According to r²SCAN+rVV10 with HSE06 band edges, the B2 YbIn(100)/tetragonal SrWO4(001) contact (remark: this method failed a lab check: a barrier's change between two metals on one substrate) has an n-SBH of 0.48 eV and a p-SBH of 5.47 eV.
According to r²SCAN with HSE06 band edges, LaNi3 on InP(001) (remark: this method failed its lab check) has an n-SBH of -0.17 eV and a p-SBH of 1.51 eV.
According to r²SCAN+rVV10 with HSE06 band edges, the tetragonal Mo2N(101)/orthorhombic ScAlN2(100) [wurtzite (11-20)] contact (remark: this method failed a lab check: a barrier's change between two metals on one substrate) has an n-SBH of 1.73 eV and a p-SBH of 2.48 eV.
At the r²SCAN+rVV10 with HSE06 band edges level, the hexagonal Hf5Ge3(0001)/hexagonal Si3N4(0001) contact (remark: this method failed a lab check: a barrier's change between two metals on one substrate) shows an n-SBH of 3.27 eV and a p-SBH of 2.52 eV.